MoAlSi (P3112) by PBEsol → magnetic moment 0.00 μB per formula unit
Sc2Ir5AlB2 (P4/mbm) by r2SCAN → magnetic moment per formula unit 0.00 μB
V2SSe3 (P-3m1) by PBE+D3(BJ) (remark: another spin order may be lower) → magnetic moment 1.67 μB per formula unit
Ta2BeB (Amm2) by PBE → net magnetic moment per f.u. 0.00 μB
PtAu3 (R-3m) by r2SCAN → net moment per formula unit 0.00 μB
MnRuOs (Amm2) by r2SCAN → net magnetic moment per f.u. 0.00 μB
Be8Cd8Ge16AsP31 (P1) by r2SCANh → net moment per formula unit 0.00 μB
Nb3Cr3C2N4 (P3m1) by r2SCAN (remark: another spin order may be lower) → net magnetic moment 6.92 μB per formula unit
TlBi (I41/amd) by r2SCAN+rVV10 → magnetic moment 0.00 μB/formula unit
W4Ni2B (Fd-3m) by PBE → magnetic moment 0.00 μB per formula unit
Ti2FeIrSb2 (I-42d) by r2SCAN → net magnetic moment 1.00 μB per formula unit
CsUCl6 (R-3m) by r2SCAN+U → net magnetic moment 0.00 μB/formula unit
Pt5SiH2 (P4/mmm) by r2SCAN → total spin moment per formula unit 0.00 μB
Nb2WCo9 (P4/mmm) by r2SCAN → total spin moment per formula unit 4.45 μB
Ba2W3O10 (C2/m) by r2SCAN+rVV10 → total magnetic moment 0.00 μB per formula unit
Ta2V2CrOs3 (Pm) by r2SCAN → magnetic moment 1.26 μB per formula unit